Computed values

* SnMgCu2Te4 (space group I-42m, #121), Zn on the Cu site (ZnCu): HSE06 (1+/0) level relative to the valence band maximum 0.90 eV, (1+/0) level's depth below the conduction band minimum 0.03 eV
* Bi2SnIn6 (space group Amm2, #38): r2SCAN+rVV10 Vzz(Sn) 9.61 ×10²¹ V/m², EFG asymmetry parameter η at the Sn site 0.09, Vzz(Bi) 17.0 ×10²¹ V/m², EFG asymmetry parameter η at the Bi site 0.56, absolute value of the nuclear quadrupole coupling constant of bismuth 173 MHz, highest NQR transition frequency for Bi 28.1 MHz
* CeCoAl (space group C2/m), (20-1) surface, ending in Ce over Al: r2SCAN vacuum work function 2.46 eV
* Ni8MgSc3 (space group R3m, #160): r2SCAN Vzz(Mg) 0.06 ×10²¹ V/m², EFG asymmetry parameter η at the Mg site 0.00, absolute value of the nuclear quadrupole coupling constant of magnesium 0.300 MHz, highest NQR transition frequency for Mg 0.090 MHz
* MnCdCs2Cl6 (space group Fm-3m, #225): HSE06 magnitude of the largest Mn magnetic moment within atomic spheres 4.49 Bohr magnetons
* Ir2LaSi2 (space group I4/mmm, #139): r2SCAN abs. cross section per particle volume (small sphere in water, 400–700 nm) 14 μm²/μm³, abs. cross section per particle volume (small sphere in water, 700–1350 nm) 6.9 μm²/μm³
* MoWNbTa(110) surface (space group P4mm, #99), 11.3 Å thick layer: r2SCAN average nearest-neighbor distance 2.742 Å, film thickness (nucleus to nucleus) 9.062 Å, minimum interatomic distance 2.716 Å
* BaPd3Sb (space group Imma): r2SCAN absolute value of the nuclear quadrupole coupling constant of antimony 141 MHz, highest NQR transition frequency for Sb 42.0 MHz
* Ga2InNi3 (space group P6/mmm, #191): r2SCAN formation energy -0.34 eV/atom
* Zr3GeO (space group Cmcm, #63): r2SCAN distance between the nearest zirconium and oxygen atoms 2.23 Å, distance between the nearest zirconium and germanium atoms 2.74 Å
* α-sodium thiophosphate: r2SCAN+rVV10 theoretical density 2.28 g/cm^3, decomposition energy (negative if stable) -51 meV/atom, crystal binding energy relative to isolated atoms 3.47 eV/atom; vs lab value: Na3PS4 (cubic, I-43m): density = 2.2 g/cm³ (approximate value)
* Ti4GeSbN2 (space group P-6m2, #187): r2SCAN abs. cross section per particle volume (small sphere in water, 400–700 nm) 17 μm²/μm³, abs. cross section per particle volume (small sphere in water, 700–1350 nm) 5.3 μm²/μm³
* Mg4BaSi3 (space group P4/mmm, #123): HSE06+SOC 300 K thermoelectric power (TEP) without doping 31 μV K⁻¹, 600 K thermoelectric power (TEP) without doping 43 μV K⁻¹, 900 K thermoelectric power (TEP) without doping 44 μV K⁻¹
* In3Au2(0001) surface (space group P6_3/mmc, #194), 19.9 Å thick layer: PBEsol (remark: doubtful) DOS near EF (about ±0.2 eV) 0.423 states/eV per atom
* CdI2-type zirconium diselenide: r2SCAN+rVV10 and r2SCAN band center of the strongest IR absorption 113 cm-1, intensity of the strongest IR band 1711 km/mol, sum of IR intensities 1774 km/mol, highest polar LO phonon frequency 264 cm-1
* MgYSr2 (space group P4mm, #99): r2SCAN formation energy 0.04 eV/atom
* RbCoMn2O6 (space group P-31m): r2SCAN+U mean atomic volume 14.1 A^3/atom
* MoSTe/MoSi2N4 heterobilayer: HSE06 with r2SCAN's spin-orbit shift calculated Eg(MoSi2N4) 2.40 eV, calculated Eg(MoSTe) 1.49 eV
* MoNbSr2O6 (space group P2_1/c, #14): r2SCAN elastic shear modulus 83 GPa, modulus of elasticity 215 GPa
* La4SbAsTe2 (space group P2/m, #10): r2SCAN+rVV10 (remark: metallic, and in good metals electrons carry most of the heat) B/G 1.83, longitudinal sound velocity 4.10 km/s, sound velocity vT (shear mode) 2.30 km/s, vm 2.56 km/s, θ_Debye 238 K, amorphous limit of the lattice thermal conductivity 0.47 W/m-K
* BaCu5GaP2 (space group P4/mmm): r2SCAN ε′(633 nm) 1.9, optical dielectric constant (imaginary part, 633 nm) 12
* titanium-oxygen glass (33.3 at.% Ti and 66.7 at.% O), H on the O site (HO), ⟨…⟩ over sites: HSE06 (remark: this method failed its lab check; a learned potential made the glass) (1+/0) level relative to the valence band maximum 3.65 eV, (1+/0) level's depth below the conduction band minimum 0.59 eV
* amorphous Sn60Zn27In13 oxide: r2SCAN+rVV10 (remark: a learned potential made the glass) density (d) 6.470 g/cm^3, modulus of elasticity 129.106 GPa, mean cationic coordination number ⟨CN⟩ 5.455, bond length (mean) 2.068 Å, formation energy relative to the pure elements -1.723 eV/atom
* Ba2CuAs2O8 (space group C2/m, #12): r2SCAN and HSE06 band center of the strongest IR absorption 744 cm-1, intensity of the strongest IR band 1440 km/mol, sum of IR intensities 5904 km/mol, highest polar LO phonon frequency 910 cm-1